Formula; Theory; Remark; Result
junction between GaSb and In₀.₃₁₂₅Al₀.₁₈₇₅Ga₀.₅As₀.₇₅Sb₀.₂₅ on a (001) GaSb substrate; HSE06+SOC; -; "conduction band offset ΔE_c (positive if lower in the first layer) -0.495 eV; valence band offset ΔE_v (positive if lower in the second layer) 0.281 eV; calculated band gap E_g of the first layer 0.589 eV; calculated band gap E_g of the second layer 0.375 eV"
LaScO3/Ba0.5Pb0.5TiO3 on Ba0.5Pb0.5TiO3(001); a dielectric-dependent hybrid+SOC; this method failed a lab check: barrier for electrons; conduction band offset ΔE_c (positive if lower in the first layer) -2.87 eV
junction between Ge and Zn₀.₂₅Cd₀.₂₅Mg₀.₅S on a (110) GaAs substrate; HSE06+SOC; this method failed a lab check: barrier for electrons; conduction band offset ΔE_c (positive if lower in the first layer) 0.173 eV
junction between LaScO₃ and Bi₀.₅La₀.₅ScO₃ on a (001) LaInO₃ substrate; a dielectric-dependent hybrid+SOC; this method failed a lab check: barrier for electrons; conduction band offset ΔE_c (positive if lower in the first layer) -1.55 eV